DFT results

Crystal & Space group & System & Theory & Remark & Result \\
\hline
Zn3TeSe2 & Cc & - & r2SCAN & - & index of refraction (polarization at polar angle 52° from z, azimuth 0° from x) 2.632; refractive index for light polarized along the b axis 2.633; index of refraction (polarization at polar angle 38° from z, azimuth 180° from x) 2.638 \\
(10$\bar{1}$2) trigonal SrMg$_{2}$P$_{2}$ surface & P$\bar{3}$m1, trigonal & top layer a half layer of Sr, then Mg & r2SCAN & - & isotropic surface stress f (tensile positive) 0.2 N/m \\
Fm-3m Cs2ZrCl6(111) on P-3m1 SnS2(0001) & - & - & r2SCAN+rVV10 & - & W$_{sep}$ 0.240 J/m2; minimum distance across the interface d$_{min}$ 3.72 Å; dipole-induced potential shift at the interface -0.128 eV \\
Ba8AuGa2 & C2/m & - & r2SCAN & - & Ba–Ga nearest-neighbor distance 3.36 Å; Ba–Au nearest-neighbor distance 3.46 Å \\
monoclinic Ce$_{2}$Co$_{2}$Ge$_{2}$C & C2/m, monoclinic & - & r2SCAN+DMFT at 600 K with a fixed double counting and no 4f levels on trivalent Ce, paramagnetic, from the conductivity under 0.5 eV & - & plasma energy from the DMFT conductivity integrated up to 0.5 eV 3.83 eV \\
triclinic Pt$_{5}$Cu$_{3}$ & P1, triclinic & Pd substituting for Pt (site 4 of 5), 1-in-15 replacement & r2SCAN & - & cell parameter a 4.683 Å; lattice parameter b 4.692 Å; lattice constant c 5.407 Å; average nearest-neighbor distance at the 12-coordinate dopant site 2.710 Å; change in cell volume per atom -0.145 % \\
triclinic C$_{14}$H$_{20}$N$_{2}$NiO$_{8}$S$_{2}$ & P$\bar{1}$, triclinic & - & HSE06 & - & calculated direct band gap 3.99 eV \\
monoclinic RbAlTi$_{3}$O$_{8}$ & Cm, monoclinic & - & r2SCAN shifted to the HSE06 gap & - & long-wavelength refractive index 2.12; high-frequency dielectric constant 4.48; RI at 589 nm 2.18; optical anisotropy Δn in the long-wavelength limit 0.137; optical anisotropy Δn (589 nm) 0.152; reciprocal dispersive power 24 \\
monoclinic In$_{2}$Ga$_{2}$NAs$_{3}$ & Cm, monoclinic & - & r2SCAN & - & heat of formation -0.3 eV/atom \\
lacunar spinel GaV$_{4}$Se$_{8}$ & F$\bar{4}$3m, cubic & - & r2SCAN & - & selenium 4p band centre (filled states only, Fermi level at zero) -3.68 eV \\
tetragonal RhPt$_{2}$Zn$_{4}$ & I4/mmm, tetragonal & neutral Zn-site vacancy, vs. pure elements, 28 atoms/cell & PBEsol & - & energy of formation 2.0 eV \\
orthorhombic GaAl$_{4}$P$_{5}$ & Imm2, orthorhombic & for T = 300 K & r2SCAN & - & lattice thermal conductivity (κ$_{l}$) along [100] 56 W/m·K; lattice thermal conductivity along [010] 33 W/m·K; c-axis lattice thermal conductivity 43 W/m·K \\
monoclinic In$_{2}$AlGaN$_{3}$P & Cm, monoclinic & - & PET-MAD-S 1.6 (machine-learned potential) & without LO-TO splitting & highest optical phonon frequency at Γ 602 1/cm \\
tetragonal MgGa$_{6}$Al & P4/mmm, tetragonal & - & r2SCAN & - & density of electronic states at ε$_{F}$ 0.33 per eV per atom \\
monoclinic Ag$_{4}$CoS$_{3}$ & Pc, monoclinic & - & r2SCAN+rVV10 & - & volume per atom 18 Å³/atom \\
orthorhombic Mg$_{13}$Ga$_{3}$ & Amm2, orthorhombic & - & r2SCAN & - & density of electronic states at ε$_{F}$ 0.35 per eV per atom \\
Hf7ZrO16 & P-1 & - & r2SCAN & - & volume per atom 12 Å³/atom \\
CSe2 & P42/mnm & - & r2SCAN+D3(BJ) & - & Voigt–Reuss–Hill shear modulus 2.11 GPa; VRH Young's modulus 5.59 GPa; second-order elastic constant C$_{11}$ 6.29 GPa; second-order elastic constant C$_{12}$ 3.94 GPa; second-order elastic constant C$_{13}$ 5.50 GPa \\
(0001) rhombohedral Ta$_{2}$W$_{2}$O$_{11}$ surface & R$\bar{3}$m, rhombohedral & top layer O, then W, from the bulk band edges & r2SCAN+rVV10 & - & surface ionization potential (IP) 9.3 eV \\
monoclinic CsAu$_{3}$Si & C2/m, monoclinic & - & r2SCAN & - & resistivity × MFP, worst axis 107 ×10⁻¹⁶ Ω m² \\
hexagonal Mo$_{4}$InAlC$_{2}$ & P$\bar{6}$m2, hexagonal & - & r2SCAN & - & elastic tensor component C$_{11}$ 323 GPa; elastic tensor component C$_{12}$ 95.4 GPa; elastic tensor component C$_{13}$ 145 GPa; elastic tensor component C$_{33}$ 337 GPa; elastic tensor component C$_{44}$ 114 GPa \\
(100) monoclinic Co$_{3}$PtPd$_{2}$ surface & C2/m, monoclinic & t$_{film}$ = 16.4 Å & r2SCAN+rVV10 & - & magnetic moment 1.2 μB/atom \\
tetragonal Ti$_{5}$Ru$_{4}$Rh & P4/mmm, tetragonal & - & r2SCAN & - & superconducting Tc (mu* = 0.10) 0.23 K; superconducting Tc (mu* = 0.16) 0.00 K \\
NaAcTe$_{2}$ & - & (11-20) film, ~9 Å slab cut parallel to the {110} planes of the cubic parent structure & HSE06 & - & calculated bandgap energy 2.4 eV \\